Computed values

TaW2Mo (F-43m) / vdW-DF / cell volume (Z = 4): 270.0 Å³
CsRbIn2As2O (Cm) / DFT-LDA / cell volume (Z = 2): 376.1 Å³
Ti11N20 (P4/mmm) / r²SCAN / cell volume (31 atoms): 332.0 Å³
SrLaTi2O6 (I-42m) / r2SCAN+U / cell volume: 242.4 Å³ / number of atoms in the cell: 20
AgHfO(PO4) (C2/c) / r²SCAN / cell volume: 419.5 Å³ / number of formula units Z: 4
Hf3PtAl3Si2 (P-62m) / SCAN+rVV10 / cell volume: 146.8 Å³ / number of formula units Z: 1 / volume per atom: 16.32 Å³
WO3 (P4/nmm) / DFT-LDA / cell volume (8 atoms): 108.2 Å³ / volume per atom: 13.52 Å³
SrLi2SiTe4 (I222) / SOGGA / cell volume: 455.4 Å³ / number of formula units Z: 2
BaAg2Ge2 (I4/mmm) / r2SCAN+rVV10 / cell volume (10 atoms): 225.8 Å³
Y2Ni4AlSi3 (P-4m2) / r²SCAN / cell volume (Z = 1): 149.6 Å³
SiGe3O8 (Immm) / PET-OMAD-S (machine-learned potential) / cell volume (24 atoms): 216.4 Å³
Ag / r²SCAN / cell volume (4 atoms): 69.20 Å³
CuAl2-type Fe2B / SOGGA / cell volume (Z = 4): 102.7 Å³ / volume per atom: 8.560 Å³
Rb2Au2P2Se6 (C2/m) / optB86b-vdW / cell volume (24 atoms): 668.2 Å³
BaSrSnPbO6 (Pmm2) / SevenNet-0 (machine-learned potential) / cell volume: 152.6 Å³ / number of formula units Z: 1 / volume per atom: 15.26 Å³
LaBi2Sb (C2/m) / HISS / cell volume: 240.6 Å³ / number of formula units Z: 2
SbAs3Se6 (Pmc2_1) / HSE06+D3 / cell volume (Z = 2): 510.4 Å³
CaSc2I6 (P312) / r2SCAN+rVV10 / cell volume (Z = 1): 328.5 Å³ / volume per atom: 36.50 Å³
Sr3CaGe8 (R32) / r²SCAN / cell volume (hexagonal axes): 905.0 Å³ / number of atoms in the cell: 36
CdAl4As4Se (R3m) / HSE / cell volume (hexagonal axes, Z = 3): 717.9 Å³
WSiO4 (I4_1md) / GGA-PBEsol / cell volume (24 atoms): 225.4 Å³ / volume per atom: 9.392 Å³
PdNiGe2 (Pmn2_1) / PET-OMAD-S (machine-learned potential) / cell volume (8 atoms): 116.5 Å³ / volume per atom: 14.57 Å³
CuMgPtSb (F-43m) / HSE / cell volume (16 atoms): 270.3 Å³
GeNb3(PO4)6 (R3) / r²SCAN / cell volume (hexagonal axes): 1401 Å³ / number of formula units Z: 3 / volume per atom: 13.74 Å³